Computed values

Task: estimate the r²SCAN result for AlCs$_{3}$H$_{6}$ (space group Fm$\bar{3}$m, No. 225).
Answer: unit-cell volume (40 atoms) 778.8 Å³

Task: estimate the r²SCAN result for AgS$_{3}$Ta (space group Cmcm, No. 63).
Answer: unit-cell volume (Z = 4) 372.4 Å³ and volume per atom 18.62 Å³

Q: What does r²SCAN give for allabogdanite (Fe2P) (space group Pnma)?
A: The unit-cell volume is 133.2 Å³ and the number of formula units Z is 4.

Q: What does PBEsol give for RuS$_{4}$Sn (space group Cmmm, No. 65)?
A: The unit-cell volume (Z = 2) is 239.3 Å³.

Task: estimate the PET-OMat-S (machine-learned potential) result for Ca$_{3}$MoO$_{9}$Y$_{2}$ (space group P$\bar{3}$m1, No. 164).
Answer: unit-cell volume (Z = 1) 224.0 Å³

Task: estimate the SevenNet-0 (machine-learned potential) result for simple cubic germanium.
Answer: unit-cell volume 19.53 Å³ and number of atoms in the cell 1

Q: What does r2SCAN+rVV10 give for BTb (space group R$\bar{3}$m, No. 166)?
A: The unit-cell volume (hexagonal axes, Z = 6) is 204.2 Å³ and the volume per atom is 17.02 Å³.

Task: estimate the BEEF-vdW result for sodium ferrite (space group Ima2, No. 46).
Answer: unit-cell volume 239.7 Å³ and number of formula units Z 4

Task: estimate the r²SCAN result for CaPd$_{2}$Sr$_{2}$ (space group P4/mbm, No. 127).
Answer: unit-cell volume 285.2 Å³ and number of atoms in the cell 10

Task: estimate the MACE-MPA-0 (machine-learned potential) result for Al$_{2}$Fe$_{3}$Mo$_{3}$ (space group R$\bar{3}$m, No. 166).
Answer: unit-cell volume (hexagonal axes, 24 atoms) 322.8 Å³

Task: estimate the r2SCAN+rVV10 result for AuBaHoTe$_{3}$ (space group Cmcm, No. 63).
Answer: unit-cell volume (24 atoms) 751.7 Å³

Task: estimate the r²SCAN result for Al$_{3}$In$_{2}$N$_{5}$ (space group R3m, No. 160).
Answer: unit-cell volume (hexagonal axes) 372.5 Å³ and number of formula units Z 3

Task: estimate the r²SCAN result for Am$_{2}$Cs$_{2}$KO$_{14}$Si$_{4}$ (space group Cmmm, No. 65).
Answer: unit-cell volume 739.7 Å³, number of atoms in the cell 46 and volume per atom 16.08 Å³

Q: What does PBEsol give for magnesium orthogermanate (space group Cmc2$_{1}$, No. 36)?
A: The unit-cell volume is 264.5 Å³ and the number of atoms in the cell is 28.

Q: What does r2SCAN+U give for BiNi$_{2}$O$_{6}$Sc (space group R3, No. 146)?
A: The unit-cell volume (hexagonal axes, Z = 3) is 343.2 Å³ and the volume per atom is 11.44 Å³.

Q: What does rVV10 give for Pb$_{4}$S$_{2}$SeTe (space group Pm, No. 6)?
A: The unit-cell volume (8 atoms) is 247.4 Å³ and the volume per atom is 30.93 Å³.

Q: What does PBEsol give for PdS (space group P42/mmc)?
A: The unit-cell volume (4 atoms) is 73.54 Å³.

Task: estimate the PBEsol result for AgK$_{3}$O$_{2}$Rb$_{2}$Te (space group Pmm2, No. 25).
Answer: unit-cell volume (Z = 1) 277.5 Å³ and volume per atom 30.84 Å³

Task: estimate the HSE06+D3 result for lithium indium telluride (space group I$\bar{4}$2d, No. 122).
Answer: unit-cell volume 492.8 Å³ and number of formula units Z 4

Q: What does r²SCAN give for Al$_{5}$AsP$_{2}$Sb$_{2}$ (space group Cc, No. 9)?
A: The unit-cell volume is 968.7 Å³ and the number of formula units Z is 4.

Task: estimate the SevenNet-0 (machine-learned potential) result for cesium lead fluoride (space group I4/mcm, No. 140).
Answer: unit-cell volume 462.3 Å³ and number of formula units Z 4

Q: What does r2SCAN+rVV10 give for CCl$_{6}$Sr$_{6}$Te (space group P4/mmm, No. 123)?
A: The unit-cell volume (14 atoms) is 435.2 Å³ and the volume per atom is 31.08 Å³.

Task: estimate the PET-OMat-S (machine-learned potential) result for MgPb$_{3}$Sr$_{2}$ (space group Cm, No. 8).
Answer: unit-cell volume 400.8 Å³ and number of formula units Z 2

Q: What does PBEsol give for Au$_{4}$Bi$_{4}$Cu (space group I$\bar{4}$2m, No. 121)?
A: The unit-cell volume (18 atoms) is 424.0 Å³ and the volume per atom is 23.56 Å³.